Calculated properties

We ran MS2 on a 2D slab of ordered AgBr0.5I0.5 (remark: doubtful) and found that its conduction band minimum below the vacuum level is 4.20 eV.